Calculated properties

| compound | method | remark | result |
|---|---|---|---|
| I4_1/amd BaCu2O2(100) with an Im-3m Na(111) overlayer | r2SCAN+rVV10 | this method failed a lab check: work of separation | work of separation 0.799 J/m² |
| F-43m InSb(110) on P4mm BaTiO3(110) | r2SCAN+rVV10 | - | work of separation 0.63 J/m²; shortest distance across 2.13 Å; interface dipole 0.67 eV |
| Fd-3m Ge(100) with a Pnnm Bi2O2S(011) overlayer | r2SCAN+rVV10 | - | work of separation 0.843 J/m²; shortest distance across 1.95 Å; interface dipole -1.63 eV |
| Fm-3m Ag(110) on Pm-3m MgAg(110) | r2SCAN+rVV10 | - | work of separation 2.02 J/m²; shortest distance across 2.66 Å; contact potential 0.0730 eV |
| P4mm BaTiO3(100) with a P-4m2 InGaAs2(100) [zincblende (110)] overlayer | r2SCAN+rVV10 | - | work of separation 0.70 J/m²; shortest distance across 2.25 Å; interface dipole 0.04 eV |
| P4_2/mnm ZnSb2O6(100) with a Pnnm Pd2B(010) overlayer | r2SCAN+rVV10 | this method failed a lab check: work of separation | work of separation 3.23 J/m² |
| Fm-3m Mg2Sn(110) on Fm-3m KBr(100) | r2SCAN+rVV10 | - | work of separation 0.345 J/m²; shortest distance across 2.75 Å; interface dipole 2.22 eV |
| In(101) bonded to HfO2(−111) (baddeleyite type) | r2SCAN+rVV10 | this method failed a lab check: a work of adhesion's change between two substrates | work of separation 0.58 J/m²; work of adhesion (at most twice the metal's surface energy) 0.58 J/m²; contact angle 83 degrees |
| P-4m2 HgCdTe2(001) [zincblende (100)] with a Fm-3m PaAs(100) overlayer | r2SCAN+rVV10 | this method failed a lab check: work of separation | work of separation 0.98 J/m² |
| Ag(001) bonded to molybdenum disilicide-type WSi2(001) | r2SCAN+rVV10 | - | work of separation 2.32 J/m²; work of adhesion (at most twice the metal's surface energy) 2.32 J/m²; contact angle 38 degrees; spacing 2.01 Å |
| P6_3mc Ru7B3(0001) with a P6_3/mmc Tb(0001) overlayer | r2SCAN+rVV10 | - | work of separation 4.69 J/m²; shortest distance across 2.75 Å; contact potential -1.42 eV |
| P-3m1 TiTe2(0001) with a P6/mmm ThNi2(10-10) overlayer | r2SCAN+rVV10 | - | work of separation 2.12 J/m²; shortest distance across 2.41 Å; contact potential -0.57 eV |
| Pm-3m LaPb3(110) on Pnma Ca3AsN(100) | r2SCAN+rVV10 | this method failed a lab check: work of separation | work of separation 1.36 J/m² |
| Pnnm FeAs2(101) with a P-6m2 WN(10-10) overlayer | r2SCAN+rVV10 | this method failed a lab check: work of separation | work of separation 2.28 J/m² |
| Fm-3m GeTe(110) with a Pmmn Ag3Sn(100) overlayer | r2SCAN+rVV10 | this method failed a lab check: work of separation | work of separation 0.86 J/m² |
| F-43m ZnSe(110) on Fm-3m Li2S(110) | r2SCAN+rVV10 | - | work of separation 1.10 J/m²; shortest distance across 2.39 Å; interface dipole 1.27 eV |